{"formula": "Cd1 Pb3 Te4", "sg": "Pmm2, orthorhombic", "xc": "HSE", "wavenumber of the lowest-lying optical phonon at the Brillouin zone centre (negative if imaginary) [cm⁻¹]": 17.94}
{"formula": "Al4 Cu1 Ni1 Rh6", "sg": "I4/mmm, tetragonal", "case": "-0.75% (100) biaxial strain", "xc": "GGA-PBEsol", "wavenumber of the lowest-lying optical phonon at the Brillouin zone centre (negative if imaginary) [cm⁻¹]": 72.94}
{"formula": "In2 Te1", "sg": "R-3m, rhombohedral", "xc": "r²SCAN", "wavenumber of the lowest-lying optical phonon at the Brillouin zone centre (negative if imaginary) [cm⁻¹]": 44.69}
{"formula": "Ag4Zn2Si2Se3S5", "sg": "P1", "case": "+4.5% uniaxial strain along [100]", "xc": "GGA-PBEsol", "wavenumber of the lowest-lying optical phonon at the Brillouin zone centre (negative if imaginary) [cm⁻¹]": 33.46}
{"formula": "ordered Ba0.5Sr0.5Mn2O3", "sg": "C2/m, monoclinic", "xc": "PET-OMat-S (machine-learned potential)", "remark": "doubtful: it relaxed to a cell whose proportions differ from the given one's by over 8%", "wavenumber of the lowest-lying optical phonon at the Brillouin zone centre (negative if imaginary) [cm⁻¹]": 46.69}
{"formula": "Sc6WO12", "sg": "R-3", "case": "+5.4% shear strain between [1-100] and [0001]", "xc": "r²SCAN", "wavenumber of the lowest-lying optical phonon at the Brillouin zone centre (negative if imaginary) [cm⁻¹]": 126.2}
{"formula": "Fe3 Ge1", "sg": "Fm-3m, cubic", "case": "+3% (110) biaxial strain", "xc": "GGA-PBEsol", "wavenumber of the lowest-lying optical phonon at the Brillouin zone centre (negative if imaginary) [cm⁻¹]": 189.0}
{"formula": "chalcopyrite CuBSe2", "case": "+1% (001) biaxial strain", "xc": "r²SCAN+D3(BJ)", "wavenumber of the lowest-lying optical phonon at the Brillouin zone centre (negative if imaginary) [cm⁻¹]": 75.89, "⟨ε∞⟩": 8.795, "zero-frequency electronic refractive index (directional average)": 2.966}
{"formula": "Ni1 O6 Se1 Sr1", "sg": "P312, trigonal", "xc": "HSE", "wavenumber of the lowest-lying optical phonon at the Brillouin zone centre (negative if imaginary) [cm⁻¹]": 125.1}
{"formula": "SnTiS2Se2", "sg": "P3m1", "xc": "rVV10", "wavenumber of the lowest-lying optical phonon at the Brillouin zone centre (negative if imaginary) [cm⁻¹]": 14.68}
{"formula": "alpha-As2Te3", "sg": "C2/m", "xc": "PET-MAD-S 1.6+D3(BJ) (machine-learned potential)", "wavenumber of the lowest-lying optical phonon at the Brillouin zone centre (negative if imaginary) [cm⁻¹]": 36.45}
{"formula": "Sn2Se", "sg": "P63/mmc", "xc": "optB88-vdW", "wavenumber of the lowest-lying optical phonon at the Brillouin zone centre (negative if imaginary) [cm⁻¹]": -90.42}